Formula & Symmetry & Method & Result \\
\hline
Ba-I & - & PET-MAD-S 1.6 (machine-learned potential) & unit cell volume (2 atoms) 125.9 Å³ \\
ordered In0.375Ga0.5Al0.125P & Pm & LDA & unit cell volume (16 atoms) 345.8 Å³; volume per atom 21.61 Å³ \\
cubic ZrN & - & PBEsol+SOC & unit cell volume 94.49 Å³; number of formula units Z 4 \\
YPdGa & P-62m & r2SCAN & volume of the unit cell (Z = 3) 176.2 Å³ \\
LiNpSe2 & R-3m & r2SCAN & volume of the unit cell (hexagonal axes, 12 atoms) 296.9 Å³; volume per atom 24.74 Å³ \\
Ca3Ag3SbPAs & P-6 & PBEsol & volume of the conventional unit cell 191.0 Å³; number of formula units Z 1 \\
Ni2MnGa & Fm-3m & RPBE & conventional cell volume 201.9 Å³; number of atoms in the cell 16 \\
K3TlF4 & I4/mmm & HSE06 & unit cell volume (16 atoms) 325.0 Å³; volume per atom 20.31 Å³ \\
Pb4Mg4S7Se & Cm & PBEsol & cell volume 859.7 Å³; number of formula units Z 2 \\
WMoCrC3 & P3m1 & r2SCAN & volume of the conventional unit cell (6 atoms) 58.32 Å³ \\
Ca2CdO3 & Immm & SevenNet-l3i5+D3(BJ) (machine-learned potential) & cell volume V (12 atoms) 162.7 Å³ \\
PdRu6Sn4 & P3m1 & PBEsol & cell volume V (11 atoms) 181.4 Å³ \\
La3Ni2Ag4 & C2/m & r2SCAN & cell volume V 410.0 Å³; number of atoms in the cell 18 \\
Li2Tl2STe3 & C2 & PBEsol & unit cell volume 486.7 Å³; number of formula units Z 2 \\
Si2BP & I-42d & r2SCAN+rVV10 & unit cell volume (Z = 4) 242.1 Å³; volume per atom 15.13 Å³ \\
Mg5Rh2Pd & Immm & r2SCAN & cell volume 258.2 Å³; number of atoms in the cell 16 \\